We ran r²SCAN+rVV10 on Ru (0001) in contact with spinel-type ZnGa2O4 (001) and found that its spacing is 1.84 Å.